First-principles data

VO2F (Pnma, no. 62), 300 K; r2SCAN+rVV10; median speed of the phonons responsible for heat conduction along the easiest heat-flow direction 3.0 km s⁻¹; κ-weighted median phonon lifetime for transport along the most conductive direction 3.1 ps
RbNdTe4 (P4/nbm, no. 125), 300 K; r2SCAN+rVV10; median speed of the phonons responsible for heat conduction along the easiest heat-flow direction 1.4 km s⁻¹; κ-weighted median phonon lifetime for transport along the most conductive direction 10 ps
BaMgAsF (P4/nmm, no. 129), 600 K; r²SCAN; v_median of heat carriers along the axis of smallest κ 2.1 km s⁻¹; τ_median of heat carriers along the axis of smallest κ 23 ps
Ca2Ge7O16 (P-4b2), at 300 K; r²SCAN; v_median of heat carriers along the axis of smallest κ 1.4 km s⁻¹; τ_median of heat carriers along the axis of smallest κ 5.3 ps
Ge(PO4)F (Pnma, no. 62), 600 K; r²SCAN; v_median of heat carriers along the axis of smallest κ 2.4 km s⁻¹; τ_median of heat carriers along the axis of smallest κ 4.9 ps
LaAcO2Te (I4mm), at 300 K; r²SCAN; v_median of heat carriers along the axis of smallest κ 1.6 km s⁻¹; τ_median of heat carriers along the axis of smallest κ 29 ps
BiCdS2Br (C2/m, no. 12), 300 K; r²SCAN; v_median of heat carriers along the axis of smallest κ 1.0 km s⁻¹; τ_median of heat carriers along the axis of smallest κ 10 ps
ordered WSe0.5S1.5 (P-6m2, no. 187), 300 K; r2SCAN+rVV10; median speed of the phonons responsible for heat conduction along the easiest heat-flow direction 2.5 km s⁻¹; κ-weighted median phonon lifetime for transport along the most conductive direction 68 ps